Simulation summary

* Cd3SiS (P3m1): r2SCAN unit cell volume 108.0 Å³, number of formula units Z 1